Calculated properties

* alpha-sodium cobalt oxide: MACE-MPA-0 (machine-learned potential) cell volume (hexagonal axes, Z = 3) 120.2 Å³
* Hg2MgSTe2 (space group Imm2): GGA-PBEsol cell volume (Z = 2) 365.8 Å³
* cubic FeCo (space group Fd-3m, #227): r²SCAN cell volume 181.6 Å³, number of formula units Z 8
* orthorhombic In2Ga2P3As (space group Pmm2, #25): PET-MAD-S 1.6 (machine-learned potential) cell volume (8 atoms) 188.1 Å³, volume per atom 23.52 Å³
* cubic NaCaCdBi (space group F-43m, #216): HSE cell volume (Z = 4) 461.1 Å³
* cubic Au4OS (space group P-43m, #215): GGA-PBE cell volume (Z = 1) 127.7 Å³
* BaHgIn (space group Imm2): r²SCAN cell volume (12 atoms) 385.0 Å³, volume per atom 32.08 Å³
* tetragonal Mg2SeS (space group P4/mmm, #123): AM05 cell volume 77.17 Å³, number of atoms in the cell 4, volume per atom 19.29 Å³